Computed values

With r²SCAN, we obtain for a random alloy of Cu2Zn0.75Mn0.25SiS4 in Pmn21 an E_f of -0.7 eV atom⁻¹. With HSE06, we obtain for Mg5FeGeO8 in Immm, No. 71 an E_f of -2.4 eV atom⁻¹. With HSE06, we obtain for Ge2SiO6 in Pbcn, No. 60 an E_f of -2.0 eV atom⁻¹. Calculations on Ti5GaAs2 in I4/mcm, No. 140 with r²SCAN yield an E_f of -0.9 eV atom⁻¹. With r²SCAN, we obtain for Ba2Ag15Sn2 in R-3m, No. 166 an E_f of -0.1 eV atom⁻¹. With LDA, we obtain for Sc4GeSe2Te in P2/m an E_f of -1.5 eV atom⁻¹. Calculations on HfZr2Se6 in P-3m1 with PBEsol yield an E_f of -1.0 eV atom⁻¹. Calculations on Li5RuO4 in C2/m, No. 12 with MACE-MPA-0 (machine-learned potential) yield an E_f of -1.7 eV atom⁻¹. Calculations on Y5Ir2Te2 in Cmce with r2SCAN+rVV10 yield an E_f of -1.2 eV atom⁻¹. With r²SCAN, we obtain for Y4Ni2Ag in Cc, No. 9 an E_f of -0.2 eV atom⁻¹. With r²SCAN, we obtain for TaNbMnFe in F-43m, No. 216 an E_f of 0.0 eV atom⁻¹. With r²SCAN, we obtain for Li2YScSe4 in P2/m, No. 10 an E_f of -1.9 eV atom⁻¹.